Lu4SnC2Sb in P-6m2 | r2SCAN+SOC | unit cell volume (Z = 1) 162.1 Å³
Hf2O8SiSn in Pmmm, orthorhombic | SevenNet-0 (machine-learned potential) | unit-cell volume 138.4 Å³ | number of formula units Z 1
cuprite (Cu2O) | DFT (PBEsol) | volume of the unit cell (Z = 2) 75.24 Å³
F8H2PbPd in C2/m, monoclinic | r2SCAN+rVV10 | unit-cell volume 300.2 Å³ | number of atoms in the cell 24
Sc2Ru in I4/mmm | r2SCAN meta-GGA | unit cell volume 119.0 Å³ | number of atoms in the cell 6
Au2TcTl5 in P321, trigonal | r2SCAN meta-GGA | volume of the unit cell (72 atoms) 1899 Å³
LaZrAs in P4/nmm | PET-MAD-S 1.6 (machine-learned potential) | volume of the conventional unit cell 148.0 Å³ | number of atoms in the cell 6
N4Si3 in Pmn21, orthorhombic | r2SCAN meta-GGA | conventional cell volume 144.6 Å³ | number of atoms in the cell 14
Al4CuNi in P4/mmm, tetragonal | r2SCAN meta-GGA | unit-cell volume (Z = 1) 92.10 Å³ | volume per atom 15.35 Å³
MoNbS4 in Cm, monoclinic | PBE+D3(BJ) | unit cell volume (12 atoms) 211.5 Å³
IrNaSe2 in R-3m, rhombohedral | r2SCAN+rVV10 | unit cell volume (hexagonal axes) 241.8 Å³ | number of formula units Z 3
PuSn3 in Pm-3m, cubic | DFT (PBEsol) (remark: not the ground state) | cell volume (Z = 1) 96.79 Å³
Co2Fe3Pt in P4/mmm, tetragonal | DFT (PBEsol) | unit cell volume (12 atoms) 141.5 Å³
CaI6Th2 in C2/m, monoclinic | r2SCAN+rVV10 | volume of the unit cell (Z = 2) 695.5 Å³
Hf2K2S5 in C2/c, monoclinic | r2SCAN+rVV10 | cell volume 929.5 Å³ | number of atoms in the cell 36 | volume per atom 25.82 Å³
rhombohedral LaAlO3 in R-3c | r2SCAN meta-GGA | unit-cell volume (hexagonal axes, Z = 6) 326.3 Å³
Hf2LiN3 in P-3m1, trigonal | DFT-LDA | cell volume 66.57 Å³ | number of formula units Z 1
Al2GaN4Sc in R-3m, rhombohedral | PET-OMat-S (machine-learned potential) | unit-cell volume (hexagonal axes) 229.1 Å³ | number of atoms in the cell 24
CoFeGeV in P4mm, tetragonal | r2SCAN meta-GGA | cell volume V (Z = 1) 48.09 Å³
CuS3Se in P21, monoclinic | r2SCAN+rVV10 | unit-cell volume 1690 Å³ | number of formula units Z 16
Au3Co3Sn2 in R3m, rhombohedral | MACE-MPA-0 (machine-learned potential) | conventional cell volume (hexagonal axes, Z = 3) 422.2 Å³
delafossite CoO2Pt | PET-OMAD-S (machine-learned potential) | cell volume (hexagonal axes) 120.8 Å³ | number of atoms in the cell 12 | volume per atom 10.07 Å³
Ta3Zr3VBi2 in P-62m | HSE12 | cell volume 184.8 Å³ | number of atoms in the cell 9 | volume per atom 20.54 Å³
PbSn2PoTe2 in I4/mmm | r2SCAN+rVV10 | cell volume V 399.8 Å³ | number of atoms in the cell 12
Ba4IrPt in C2/c, monoclinic | r2SCAN+rVV10 | unit-cell volume 1009 Å³ | number of atoms in the cell 24
HgPb2Se2Te in P-3m1, trigonal | r2SCAN meta-GGA | cell volume V 174.2 Å³ | number of formula units Z 1
Au2FeNi in P4mm, tetragonal | DFT-LDA | unit cell volume (Z = 1) 55.21 Å³
Ag3Na5O4 in I4/mmm, tetragonal | MACE-MPA-0 (machine-learned potential) | unit cell volume (Z = 2) 405.5 Å³ | volume per atom 16.90 Å³
AlGaHfZn in Pmmm, orthorhombic | r2SCAN meta-GGA | volume of the unit cell (4 atoms) 64.80 Å³
H6MgSr2 in P-3m1, trigonal | r2SCAN meta-GGA | cell volume V (Z = 1) 108.5 Å³
Mn4Se2Si in I4/mmm, tetragonal | r2SCAN meta-GGA | unit cell volume 297.4 Å³ | number of formula units Z 2
BiSb3V4O16 in P2 | r2SCAN meta-GGA | conventional cell volume (24 atoms) 317.3 Å³ | volume per atom 13.22 Å³